Within r²SCAN, with polar phonons by Feynman's polaron, LiSeTl (P4/nmm) is found to have a phonon-renormalized hole mass (Fröhlich polaron) of 1.856 m_0.
K₃Se₂TaTe₂ (Fmm2) was studied in r²SCAN+rVV10, with polar phonons by Feynman's polaron, where its phonon-renormalized hole mass (Fröhlich polaron) equals 1.300 m_0.